First-principles data

Nb6Mo3Fe (space group P2_1/m, no. 11)
functional: r²SCAN
unit cell volume: 331.6 Å³
number of formula units Z: 2

Mg4Pd2In3 (space group C2/m, no. 12)
functional: r²SCAN
unit cell volume (Z = 2): 361.8 Å³
volume per atom: 20.10 Å³

Ca13Mg8Te7O42 (space group R3, no. 146)
functional: r²SCAN
unit cell volume (hexagonal axes): 2453 Å³
number of formula units Z: 3

VAu4 (space group I4/m, no. 87)
functional: LDA
unit cell volume (Z = 2): 160.5 Å³